{"compound": "SnPdS", "space_group": "P213", "system": "temperature: 600, bands: hse06, carriers: holes, doping: 19", "method": "AMSET without the carriers' screening of phonons (r2SCAN's bands fitted to HSE06's, with spin-orbit coupling)", "polar optical phonon (POP) fraction of intrinsic hole scattering at 600 K [%]": 83, "1/τ_POP (holes, pure crystal, 600 K) [per ps]": 29.1, "p-type Seebeck coefficient S (10¹⁹ cm⁻³, 600 K, AMSET) [μV K⁻¹]": 291}
{"compound": "GaInCu2S4", "space_group": "I-42m", "method": "AMSET without the carriers' screening of phonons (r2SCAN's bands fitted to HSE06's, with spin-orbit coupling)", "polar optical phonon (POP) fraction of intrinsic hole scattering at 600 K [%]": 96, "p-type power factor anisotropy at 600 K (AMSET, best-axis peak over worst-axis value at the same doping)": 1.2, "peak thermoelectric power factor (PF) for holes along the most favorable axis calculated with AMSET at 600 K [μW/(cm K²)]": 27.2, "electrical conductivity σ computed with AMSET for 10¹⁹ cm⁻³ hole doping at 600 K [S/cm]": 21, "hole mobility at p = 10¹⁹ cm⁻³ and 600 K (AMSET) [cm² V⁻¹ s⁻¹]": 13}
{"compound": "ZrSr4N4", "space_group": "P-1", "method": "AMSET without the carriers' screening of phonons (r2SCAN's bands fitted to HSE06's, with spin-orbit coupling)", "polar optical phonon (POP) fraction of intrinsic hole scattering at 600 K [%]": 96, "p-type power factor anisotropy at 600 K (AMSET, best-axis peak over worst-axis value at the same doping)": 3.8, "peak thermoelectric power factor (PF) for holes along the most favorable axis calculated with AMSET at 600 K [μW/(cm K²)]": 2.6, "electrical conductivity σ computed with AMSET for 10¹⁹ cm⁻³ hole doping at 600 K [S/cm]": 2, "hole mobility at p = 10¹⁹ cm⁻³ and 600 K (AMSET) [cm² V⁻¹ s⁻¹]": 1}
{"compound": "InSr3P3", "space_group": "Pnma", "method": "AMSET without the carriers' screening of phonons (r2SCAN's bands fitted to HSE06's, with spin-orbit coupling)", "polar optical phonon (POP) fraction of intrinsic hole scattering at 600 K [%]": 98, "p-type power factor anisotropy at 600 K (AMSET, best-axis peak over worst-axis value at the same doping)": 10.7, "peak thermoelectric power factor (PF) for holes along the most favorable axis calculated with AMSET at 600 K [μW/(cm K²)]": 5.6, "electrical conductivity σ computed with AMSET for 10¹⁹ cm⁻³ hole doping at 600 K [S/cm]": 10, "hole mobility at p = 10¹⁹ cm⁻³ and 600 K (AMSET) [cm² V⁻¹ s⁻¹]": 6}